Pd3NiCo4Si4 (space group #121) | GGA-PBEsol (remark: another spin order may be lower) | total magnetic moment: 1.72 μB per formula unit
Mn3Cs2F12 (space group #8) | r²SCAN+U (remark: the magnetic order is undecided) | magnetic moment per formula unit: 11.00 μB
MnLi3F5 (space group #9) | GGA-PBE | magnetic moment per formula unit: 0.00 μB
PbB4O7 (space group #31) | r²SCANh | magnetic moment: 0.00 μB per formula unit
Ir4CaGe4 (space group #97) | r²SCAN | net magnetic moment: 0.00 μB per formula unit
YBi7Si8O28 (space group C2) | r²SCANh | total magnetic moment per formula unit: 0.00 μB
V2Cd3O8 (space group #12) | r²SCAN | magnetic moment per formula unit: 0.00 μB
As2Te3 (space group #5) | rev-vdW-DF2 | magnetic moment per formula unit: 0.00 μB